DFT results

SCAN+rVV10 predicts that wurtzite mercury(II) sulfide (space group P63mc) has a conventional cell volume (4 atoms) of 101.9 Å³ and a volume per atom of 25.48 Å³.

rev-vdW-DF2 predicts that MgSn2GeO4 (space group Cm) has a conventional cell volume (16 atoms) of 244.3 Å³.

HSE06 gives Pb4SnS4Se (space group I4mm) a conventional cell volume (20 atoms) of 542.8 Å³.

WC gives KNi2PBr (space group I4mm) a conventional cell volume of 190.9 Å³ and a number of atoms in the cell of 10.

BLYP gives LiH (lithium hydride) (space group Fm-3m) a conventional cell volume of 65.20 Å³, a number of atoms in the cell of 8 and a volume per atom of 8.150 Å³.

PBE gives Ti5C2N3 (space group R-3m) a conventional cell volume (hexagonal axes, 30 atoms) of 294.4 Å³.

MACE-MPA-0 (machine-learned potential) predicts that HfZrTiSiO8 (space group Imm2) has a conventional cell volume (24 atoms) of 267.2 Å³.

r²SCAN+rVV10 predicts that Mg5Al2Te8 (space group I-4m2) has a conventional cell volume of 982.5 Å³, a number of formula units Z of 2 and a volume per atom of 32.75 Å³.